DFT results

Formula & Symmetry & Theory & Result \\
\hline
Ca3TaNb3N8 & R-3m & DFT (r2SCAN) & interband ε2 (3 eV) 10; interband ε2 (5 eV) 5.1 \\
Ti6C2O & P4_2/mnm & DFT (r2SCAN) & interband ε2 (3 eV) 14; interband ε2 (5 eV) 8.2 \\
Zr6NiAs2 & P-62m & DFT (r2SCAN) & interband ε2 (0.5 eV) 60; interband ε2 (0.75 eV) 35; interband ε2 (1 eV) 32; interband ε2 (1.25 eV) 33; interband ε2 (1.5 eV) 32; interband ε2 (2 eV) 20 \\
Sr4Cu3Ga & Pmm2 & DFT (r2SCAN) & interband ε2 (0.5 eV) 60; interband ε2 (0.75 eV) 36; interband ε2 (1 eV) 21; interband ε2 (1.25 eV) 19; interband ε2 (1.5 eV) 14; interband ε2 (2 eV) 8.8 \\
Co6AlGe & P4/mmm & DFT (r2SCAN) & interband ε2 (0.5 eV) 34; interband ε2 (0.75 eV) 22; interband ε2 (1 eV) 14; interband ε2 (1.25 eV) 23; interband ε2 (1.5 eV) 23; interband ε2 (2 eV) 21 \\
Sc3CBi & Cmcm & DFT (r2SCAN) & interband ε2 (3 eV) 13; interband ε2 (5 eV) 9.7 \\
CaRh5Sb2 & Immm & DFT (r2SCAN) & interband ε2 (3 eV) 9.8; interband ε2 (5 eV) 6.2 \\
Mg6RhPt2 & P-3m1 & DFT (r2SCAN) & interband ε2 (0.5 eV) 54; interband ε2 (0.75 eV) 55; interband ε2 (1 eV) 44; interband ε2 (1.25 eV) 25; interband ε2 (1.5 eV) 18; interband ε2 (2 eV) 13 \\
Sc3PdSe & Cmcm & DFT (r2SCAN) & interband ε2 (3 eV) 9.3; interband ε2 (5 eV) 7.3 \\
MoPd2Au & R-3m & DFT (r2SCAN) & interband ε2 (0.5 eV) 66; interband ε2 (0.75 eV) 61; interband ε2 (1 eV) 47; interband ε2 (1.25 eV) 35; interband ε2 (1.5 eV) 26; interband ε2 (2 eV) 23 \\
Ta2W5Mo5 & C2/m & DFT (r2SCAN) & interband ε2 (0.5 eV) 47; interband ε2 (0.75 eV) 29; interband ε2 (1 eV) 33; interband ε2 (1.25 eV) 32; interband ε2 (1.5 eV) 30; interband ε2 (2 eV) 26 \\
CaY6Te8 & Fm-3m & r2SCAN+rVV10 & interband ε2 (0.5 eV) 1.9; interband ε2 (0.75 eV) 1.5; interband ε2 (1 eV) 5.5; interband ε2 (1.25 eV) 2.7; interband ε2 (1.5 eV) 1.7; interband ε2 (2 eV) 1.2 \\
CoPdRh2O6 & Cmmm & r2SCAN+U & interband ε2 (0.5 eV) 25; interband ε2 (0.75 eV) 16; interband ε2 (1 eV) 7.2; interband ε2 (1.25 eV) 4.8; interband ε2 (1.5 eV) 3.1; interband ε2 (2 eV) 2.7 \\
YPt5 & P6/mmm & DFT (r2SCAN) & interband ε2 (3 eV) 12; interband ε2 (5 eV) 7.2 \\
SrMnAl3 & Pm-3m & DFT (r2SCAN) & interband ε2 (3 eV) 15; interband ε2 (5 eV) 7.3 \\
ZrTaCo2Ir2Zn2 & P-4m2 & DFT (r2SCAN) & interband ε2 (0.5 eV) 26; interband ε2 (0.75 eV) 36; interband ε2 (1 eV) 28; interband ε2 (1.25 eV) 17; interband ε2 (1.5 eV) 17; interband ε2 (2 eV) 18 \\
PdAu15 & P-6m2 & DFT (r2SCAN) & interband ε2 (3 eV) 7.8; interband ε2 (5 eV) 4.4 \\
BaNiSi & Pnma & DFT (r2SCAN) & interband ε2 (0.5 eV) 43; interband ε2 (0.75 eV) 49; interband ε2 (1 eV) 31; interband ε2 (1.25 eV) 15; interband ε2 (1.5 eV) 11; interband ε2 (2 eV) 9.4 \\
ScMg2Ga & P4/mmm & DFT (r2SCAN) & interband ε2 (0.5 eV) 54; interband ε2 (0.75 eV) 27; interband ε2 (1 eV) 20; interband ε2 (1.25 eV) 17; interband ε2 (1.5 eV) 17; interband ε2 (2 eV) 18 \\
Sc2RhIrIn4 & Amm2 & DFT (r2SCAN) & interband ε2 (0.5 eV) 49; interband ε2 (0.75 eV) 25; interband ε2 (1 eV) 15; interband ε2 (1.25 eV) 17; interband ε2 (1.5 eV) 20; interband ε2 (2 eV) 23 \\
EuAl2Si2 & P-3m1 & DFT (r2SCAN) & interband ε2 (3 eV) 22; interband ε2 (5 eV) 12 \\
AgIn5Ga2 & Cmcm & DFT (r2SCAN) & interband ε2 (3 eV) 6.2; interband ε2 (5 eV) 1.6 \\
ordered GeTe0.5Se0.5 & Pm & r2SCAN+rVV10 & interband ε2 (0.5 eV) 4.0; interband ε2 (0.75 eV) 6.7; interband ε2 (1 eV) 16; interband ε2 (1.25 eV) 32; interband ε2 (1.5 eV) 41; interband ε2 (2 eV) 40 \\
La3PtIn11 & P4/mmm & DFT (r2SCAN) & interband ε2 (3 eV) 9.0; interband ε2 (5 eV) 7.7 \\